First-principles data

Ga4AlP2Sb3 (R3m), Zn substituting for Ga (site 3 of 4), 1 in 16 | PBEsol+D3(BJ) (remark: doubtful: it includes the strain energy of another functional's geometry) | ΔE_sub 0.32 eV
Sr₂PdGa₁₀ (#139), sodium dopant on a strontium site, substitution level 1/4 | DFT-PBEsol (remark: doubtful: it relaxed to a cell whose proportions differ from the given one's by over 8%) | ΔE_sub 1.69 eV
Zr₃SiN (#63), indium dopant on a silicon site, substitution level 1/6 | SevenNet-l3i5 (machine-learned potential) | ΔE_sub 1.76 eV
Sc₈C₅ (#12), zirconium dopant on a scandium site (site 2 of 3), substitution level 1/16 | r²SCAN+SOC | ΔE_sub -0.17 eV
MgZr₄Se₈ (#12), tellurium dopant on a selenium site (site 1 of 3), substitution level 1/16 | MS0 (remark: doubtful: it includes the strain energy of another functional's geometry) | ΔE_sub 0.86 eV
Y₂Pt₄NiGa₃ (#21), gold dopant on a platinum site (site 2 of 3), substitution level 1/12 | SG4 (remark: doubtful: it includes the strain energy of another functional's geometry) | ΔE_sub 0.92 eV
MgHf2C (R-3m), N substituting for C, 1 in 13 | DFT-r2SCAN | ΔE_sub -1.50 eV
MgLa₂CBi (#123), indium dopant on a magnesium site, substitution level 1/6 | DFT-HSE06 | ΔE_sub 0.62 eV
SrCo2Ga3 (Cmcm), Fe substituting for Co, 1 in 8 | DFT-PBEsol (remark: doubtful: it relaxed to a cell whose proportions differ from the given one's by over 8%) | ΔE_sub 0.39 eV
Hg2ZnS2Se (Cm), Sb substituting for S (site 4 of 4), 1 in 12 | MS1 (remark: doubtful: it includes the strain energy of another functional's geometry) | ΔE_sub 1.80 eV
Pb₅SnTe₆ (#10), antimony dopant on a tellurium site (site 2 of 4), substitution level 1/12 | DFT-PBEsol | ΔE_sub 1.05 eV
In₃Ga₄AlN₈ (#160), mercury dopant on an indium site (site 2 of 3), substitution level 1/9 | DFT-PBEsol | ΔE_sub 2.88 eV
BeCdSn₂As₄ (#121), lithium dopant on a beryllium site, substitution level 1/5 | MACE-MPA-0 (machine-learned potential) | ΔE_sub -0.33 eV
ZrNi₂Si₂ (#139), hafnium dopant on a zirconium site, substitution level 1/5 | AM05 (remark: doubtful: it includes the strain energy of another functional's geometry) | ΔE_sub 0.32 eV
MoPd₆Al (#123), lead dopant on a molybdenum site, substitution level 1/4 | MACE-MPA-0 (machine-learned potential) | ΔE_sub -0.71 eV
AgNCO (#11), ruthenium dopant on a silver site, substitution level 1/8 | rVV10 | ΔE_sub 2.66 eV
ZrWMo₂S₈ (#156), bismuth dopant on a molybdenum site (site 2 of 2), substitution level 1/8 | DFT-r2SCAN (remark: doubtful: it includes the strain energy of another functional's geometry) | ΔE_sub 5.53 eV
Ta₄Mo₅ (#139), hafnium dopant on a tantalum site, substitution level 1/12 | DFT (LDA) (remark: doubtful: it includes the strain energy of another functional's geometry) | ΔE_sub 0.33 eV
Hf3Ge2 (P4/mbm), W substituting for Ge, 1 in 12 | PET-OMat-S (machine-learned potential) | ΔE_sub 2.93 eV
HfNiGa (#189), zinc dopant on a gallium site, substitution level 1/9 | DFT-r2SCAN | ΔE_sub 0.61 eV
LaY₄In₅ (#123), hafnium dopant on an yttrium site (site 1 of 2), substitution level 1/16 | DFT-PBEsol | ΔE_sub 1.21 eV
Ba₃GaO₅ (#140), fluorine dopant on an oxygen site (14-fold site), substitution level 1/20 | DFT-PBEsol | ΔE_sub -3.75 eV
HfZrGe2As2 (P4mm), Si substituting for As (5-fold site), 1 in 8 | SCAN+rVV10 | ΔE_sub 1.49 eV
PdCoO₂ delafossite, gold dopant on a cobalt site, substitution level 1/7 | DFT-PBEsol | ΔE_sub 5.20 eV